Calculated properties

Crystal; Space group; Case; Functional; Result
cubic CsGeBr3; Pm-3m; -; GW (G0W0@PBE); calculated smallest direct gap 0.934 eV
gallium(II) sulfide; R-3m, No. 166; free-standing 2D crystal, 2L; PBE+D3(BJ); cleavage energy 0.3 J/m²
Cs₂SnBr₄Cl₂; I4/mmm, No. 139; -; SCAN; electron effective mass 0.47 electron masses
VMoPd₆; P6₃/mmc, No. 194; -; r2SCAN meta-GGA; "largest atomic moment 1.88 μB; magnetisation 0.01 T; size of the spin polarisation at Fermi level 1 %; lead of parallel spins over the best other order -29.7 meV per magnetic atom"
Cu₂Cd₃P₁₀; R3m, No. 160; under uniaxial strain of +1% in the [1-100] direction, other dimensions fixed; DFT (PBEsol); "hole mass (harmonic mean over directions) 0.314 m_e; energy relative to the unstrained cell 0.876 meV/atom; uniaxial stress, positive in tension 1.573 GPa"
CsVN₂; C2/c, No. 15; -; r2SCAN+rVV10; magnetic moment 0.0 μB per atom
Pb₂Pt₃O₈; R-3m, No. 166; -; r2SCAN meta-GGA; volume 15 Å³ per atom
Tl₂PdSnSe₄; I4/mcm, No. 140; -; r2SCAN+rVV10; formation energy -0.5 eV per atom